Simulation summary

hexagonal Al3Au2Y (No. 191) by r²SCAN => D(EF) 0.25 per eV per atom
hexagonal Cu3Ga (No. 194) by r²SCAN => D(EF) 0.30 per eV per atom
monoclinic Au2Cu2Zn (No. 12) by r²SCAN => D(EF) 0.29 per eV per atom
orthorhombic Ca5Mg2Ni2 (No. 64) by r²SCAN => D(EF) 0.56 per eV per atom
monoclinic IrRu5V2 (No. 8) by r²SCAN => D(EF) 0.83 per eV per atom
YScNi2Al (Imm2) by r²SCAN => D(EF) 0.59 per eV per atom
SrAg5Al2 (Immm) by r²SCAN => D(EF) 0.41 per eV per atom
Ti6Rh5Zn (C2/m) by r²SCAN => D(EF) 0.67 per eV per atom
tetragonal AlAuNi2 (No. 123) by r²SCAN => D(EF) 0.27 per eV per atom
tetragonal Cu5In2Ti (No. 123) by r²SCAN => D(EF) 0.33 per eV per atom
monoclinic La3NPSb (No. 11) by r²SCAN+rVV10 => D(EF) 0.014 per eV per atom
tetragonal As5Ca8S (No. 82) by r²SCAN+rVV10 => D(EF) 0.47 per eV per atom
triclinic C20H8NiS12 (No. 2) by r²SCAN+rVV10 => D(EF) 0.076 per eV per atom
tetragonal tantalum arsenide (No. 109) by r²SCAN => D(EF) 0.045 per eV per atom
VSI (P21/m) by r²SCAN+rVV10 => D(EF) 0.27 per eV per atom
rhombohedral Rh4Sc3Zr (No. 166) by r²SCAN => D(EF) 0.66 per eV per atom
cubic AlAuGa (No. 216) by r²SCAN => D(EF) 0.28 per eV per atom
tetragonal Ba2Cu3Ge4Zn (No. 115) by r²SCAN => D(EF) 0.40 per eV per atom
TiPd2Pt3 (Cmmm) by r²SCAN => D(EF) 0.65 per eV per atom
monoclinic HfN4NbSc2 (No. 10) by r²SCAN => D(EF) 0.32 per eV per atom
cubic La7Mg (No. 225) by r²SCAN => D(EF) 1.00 per eV per atom
G-phase Co16Ge7Hf6 by r²SCAN => D(EF) 0.38 per eV per atom
Mg3Rh3Zn2B (P-62m) by r²SCAN => D(EF) 0.23 per eV per atom
Mg2Pd2Si3 (C2/m) by r²SCAN => D(EF) 0.28 per eV per atom
monoclinic AlCu2Pt8 (No. 12) by r²SCAN => D(EF) 0.67 per eV per atom
TaNiIr2 (P4/mmm) by r²SCAN => D(EF) 0.34 per eV per atom
tetragonal Ag12In3Mg (No. 123) by r²SCAN => D(EF) 0.28 per eV per atom
tetragonal CoNi2Si (No. 123) by r²SCAN => D(EF) 0.32 per eV per atom
Ag2InGeSe4 (Pmn21) by r²SCAN+rVV10 => D(EF) 0.16 per eV per atom
monoclinic Cl6Mo2NaO2 (No. 12) by r²SCAN+U+rVV10 => D(EF) 0.22 per eV per atom
orthorhombic AgAu2Ca6 (No. 71) by r²SCAN => D(EF) 0.71 per eV per atom
tetragonal Ba8P5Se (No. 82) by r²SCAN+rVV10 => D(EF) 0.78 per eV per atom